[DFT (PBEsol)] W2MoPt (space group P4/mmm): DOS within ~0.2 eV of EF = 0.766 states/eV per atom, average vF = 6.294 10⁵ m/s, polycrystalline shear modulus in the Voigt-Reuss-Hill approximation = 129.5 GPa, VRH Young's modulus = 341.4 GPa, second-order elastic constant C11 = 406.2 GPa, second-order elastic constant C12 = 267.8 GPa
[HSE03] CrP2 (space group C2/m): DOS within ~0.2 eV of EF = 0.133 states/eV per atom